WCoSi (Pnma, orthorhombic)
functional: PBEsol
volume of the unit cell: 148.1 Å³
number of atoms in the cell: 12
volume per atom: 12.35 Å³

Fr2KLaI6 (Fm-3m)
functional: r2SCAN
unit cell volume: 2182 Å³
number of formula units Z: 4

ErCo3B2 (P6/mmm, hexagonal)
functional: r2SCAN
conventional cell volume: 63.24 Å³
number of atoms in the cell: 6

YTaO4 (I41/amd)
functional: PET-OMAD-S (machine-learned potential)
unit-cell volume: 346.7 Å³
number of formula units Z: 4

ReB2 (P63/mmc)
functional: HISS
unit cell volume (12 atoms): 104.1 Å³

VTa4MoC6 (P-3m1, trigonal)
functional: MS-PBEl
cell volume: 127.5 Å³
number of formula units Z: 1
volume per atom: 10.62 Å³

SrGeF6 (R-3)
functional: PET-MAD-S 1.6 (machine-learned potential)
cell volume V (hexagonal axes, 24 atoms): 360.3 Å³
volume per atom: 15.01 Å³

Al3NPAs (P3m1, trigonal)
functional: CHGNet 0.3.0+D3(BJ) (machine-learned potential)
remark: doubtful: it relaxed to a cell whose proportions differ from the given one's by over 8%
cell volume V (6 atoms): 101.2 Å³